- (103) ScHfZrN₃ surface [Imm2]: r2SCAN surface energy 1.61 J/m2
- YbPt₄Hg [F4̄3m]: r2SCAN site moments (Yb) 0.42 μB
- Rb₃InBi₂ [Ibam]: r2SCAN+rVV10 electron mass (along a) 0.093 m_e, electron mass (along c) 0.10 m_e, electron mass (along b) 0.12 m_e
- Na₅Tb₄Si₄O₁₆F [I4̄], neutral vacant O site (Va_O), 8g site at (0.2, 0.76, 0.07), under O-rich conditions: r2SCAN defect formation energy 6.23 eV
- Zr₃Ni₂PtAl₃ [P6̄2m]: r2SCAN energy of formation -0.81 eV/atom
- BaCoV₂O₈ [P3̄]: r2SCAN+U shifted to the HSE06 gap refractive index at long wavelengths 2.26, electronic permittivity 5.09, refractive index at 589 nm 2.42, birefringence at long wavelengths 0.035, birefringence at 589 nm 0.061, Abbe number 7.6
- Pb2(BO3)Br [P321]: r2SCAN energy above hull 0.0 meV/atom, cohesive energy 4.88 eV/atom, density 6.27 g/cm³, formation energy with spin-orbit coupling -1.701 eV/atom
- DyPaS4 [P2/m]: HSE06 (remark: 4f levels left out) theoretical band gap 2.39 eV
- PtSnS₄ [C2/m]: r2SCAN+rVV10 and r2SCAN electron Frohlich coupling 0.588, electron polaron binding 16 meV, electron polaron mass 0.72 m_e, mean longitudinal polar phonon 27 meV
- Fe₃Co [P2/m]: r2SCAN nearest neighbours (Fe–Co) 2.45 Å, nearest neighbours (Fe–Fe) 2.45 Å
- NaBaCdGaS₄ [I4̄]: r2SCAN density 3.96 g/cm³, energy above competing phases 14 meV/atom, cohesive energy 3.73 eV/atom
- Sc₂Rh₅CuB₂ [P4/mbm]: r2SCAN interband ε2 (0.5 eV) 62, interband ε2 (0.75 eV) 31, interband ε2 (1 eV) 14, interband ε2 (1.25 eV) 21, interband ε2 (1.5 eV) 32, interband ε2 (2 eV) 23